| compound | space group | method | bulk modulus K [GPa] |
|---|---|---|---|
| ZrCl2Br2 | #13 | r2SCAN+D3(BJ) | 12 |